DFT results

[DFT-r2SCAN] Nb2MoGa2 (space group P4/mbm): cell volume (Z = 2) = 161.4 Å³
[PET-OMat-S (machine-learned potential)] Fe7Co (space group No. 229): unit cell volume = 183.7 Å³, number of atoms in the cell = 16
[DFT-r2SCAN] LiMgSbO4 (space group No. 74): cell volume V = 317.2 Å³, number of atoms in the cell = 28
[r2SCAN+U] CoB2O3F2 (space group No. 8): volume of the conventional unit cell = 156.3 Å³, number of atoms in the cell = 16
[r2SCAN+rVV10] Ba5(PO4)3F (space group P63/m): unit cell volume = 685.9 Å³, number of atoms in the cell = 42
[DFT (LDA)] GeTi2C2Sn (space group No. 156): unit cell volume = 95.33 Å³, number of formula units Z = 1
[LAK] In2GaBN4 (space group No. 6): unit cell volume = 97.34 Å³, number of formula units Z = 1, volume per atom = 12.17 Å³
[DFT-r2SCAN] Ra3Sr (space group P63/mmc): volume of the unit cell (Z = 2) = 556.6 Å³
[SevenNet-l3i5 (machine-learned potential)] KScHf2O6 (space group No. 38): volume of the unit cell (Z = 2) = 280.0 Å³
[DFT-r2SCAN] ScInSi (space group Cmcm): volume of the conventional unit cell (Z = 4) = 241.9 Å³, volume per atom = 20.16 Å³
[r2SCAN+rVV10] RbCuMgS2 (space group No. 67): unit cell volume = 474.0 Å³, number of atoms in the cell = 20
[DFT-r2SCAN] W5PtC4 (space group No. 187): cell volume = 114.7 Å³, number of formula units Z = 1, volume per atom = 11.47 Å³
[DFT-r2SCAN] SrCo2O6 (space group P-31m): unit cell volume = 109.4 Å³, number of formula units Z = 1
[DFT-PBEsol] WTa5 (space group No. 10): cell volume V (Z = 1) = 103.7 Å³
[DFT-PBEsol] NbTiN (space group No. 31): volume of the conventional unit cell (Z = 2) = 75.71 Å³
[DFT-r2SCAN] Ag2TeO4 (space group No. 65): unit-cell volume = 223.9 Å³, number of formula units Z = 2
[DFT-PBEsol] Rh2CuSi (space group No. 225): volume of the conventional unit cell (16 atoms) = 197.5 Å³
[DFT-PBEsol] WFe2AuN (space group No. 123) (remark: not the ground state): volume of the conventional unit cell (5 atoms) = 61.11 Å³
[DFT-r2SCAN] Cs11Sb3O13 (space group P1): conventional cell volume (27 atoms) = 767.6 Å³
[DFT (LDA)] Co3Pt5 (space group P4/mmm): volume of the conventional unit cell = 105.3 Å³, number of formula units Z = 1
[r2SCAN+rVV10] C34H8Cu4F20 (space group No. 2): unit cell volume (Z = 1) = 760.3 Å³
[r2SCAN+rVV10] Cs2UNpS4 (space group No. 10): cell volume V = 240.7 Å³, number of atoms in the cell = 8
[DFT-HSE06] La4Au2O (space group No. 139): volume of the unit cell (14 atoms) = 379.5 Å³, volume per atom = 27.11 Å³
[DFT-r2SCAN] In2Al6Sb5As3 (space group No. 156): conventional cell volume = 453.4 Å³, number of atoms in the cell = 16
[r2SCAN+rVV10] InGaS2 (space group R3m): cell volume V (hexagonal axes) = 286.3 Å³, number of atoms in the cell = 12, volume per atom = 23.86 Å³
[DFT-HSE06] InCuHgSiS4 (space group No. 82): unit cell volume (Z = 2) = 360.9 Å³
[PET-MAD-S 1.6 (machine-learned potential)] CaHfV2O8 (space group No. 119): unit-cell volume = 298.8 Å³, number of atoms in the cell = 24
[DFT-PBEsol] Ir4CuNi3 (space group No. 2): unit cell volume (16 atoms) = 200.8 Å³, volume per atom = 12.55 Å³
[DFT-PBEsol] CoAl6 (space group Fmmm): cell volume = 413.8 Å³, number of formula units Z = 4, volume per atom = 14.78 Å³
[DFT-r2SCAN] In31TiO32 (space group No. 107): volume of the unit cell = 2340 Å³, number of formula units Z = 2
[DFT-r2SCAN] face-centered cubic Li: volume of the conventional unit cell = 83.96 Å³, number of atoms in the cell = 4, volume per atom = 20.99 Å³
[r2SCAN+U] Mo5O12 (space group No. 167): unit cell volume (hexagonal axes, 102 atoms) = 1932 Å³